Computed values

orthorhombic ScPSe (space group Pnma, No. 62) by r2SCAN meta-GGA → interband onset 0.38 eV, sunlight absorbed by an opaque piece 57 %, daylight through a 10 nm film 28 %, width of hyperbolic range 0.00 eV, mean interband ε2 from 800 to 2500 nm 7.0